{"formula": "Pb2CdI6", "sg": "P-31m", "xc": "r²SCAN+rVV10", "isochoric specific heat at 298 K [J/(g K)]": 0.172}
{"formula": "ZnMg₂TeO₆", "sg": "R3", "xc": "DFT-r2SCAN", "isochoric specific heat at 298 K [J/(g K)]": 0.543}
{"formula": "Ba₆SrZrB₆O₁₈", "sg": "R-3", "xc": "DFT-r2SCAN", "isochoric specific heat at 298 K [J/(g K)]": 0.410}
{"formula": "Al₂NiGeO₆", "sg": "R3", "xc": "r²SCAN+U", "isochoric specific heat at 298 K [J/(g K)]": 0.601}
{"formula": "Mg2Sc3CrS8", "sg": "R-3m", "xc": "DFT-r2SCAN", "isochoric specific heat at 298 K [J/(g K)]": 0.630}
{"formula": "AlScN₂", "sg": "Pmc2₁", "xc": "DFT-r2SCAN", "isochoric specific heat at 298 K [J/(g K)]": 0.676}
{"formula": "Sr₄As₂O", "sg": "I4/mmm", "xc": "r²SCAN+rVV10", "isochoric specific heat at 298 K [J/(g K)]": 0.320}
{"formula": "Mo₄UNa₄O₁₆", "sg": "I4₁/a", "xc": "r²SCAN+U", "isochoric specific heat at 298 K [J/(g K)]": 0.494}
{"formula": "Ni₂V₂O₇ (nickel pyrovanadate)", "sg": "P2₁/c", "xc": "r²SCAN+U", "isochoric specific heat at 298 K [J/(g K)]": 0.602}
{"formula": "Be₂Gd₂GeO₇", "sg": "P-42₁m", "xc": "DFT-r2SCAN", "isochoric specific heat at 298 K [J/(g K)]": 0.399}
{"formula": "CuBaTeO₆", "sg": "P312", "xc": "DFT-r2SCAN", "isochoric specific heat at 298 K [J/(g K)]": 0.403}
{"formula": "LiBaPO₄ (lithium barium phosphate)", "sg": "P31c", "xc": "DFT-r2SCAN", "isochoric specific heat at 298 K [J/(g K)]": 0.501}